{"compound": "sodium iron oxide NaFeO3", "space_group": "R-3", "method": "r2SCAN+U", "volume [Å³ per atom]": 11}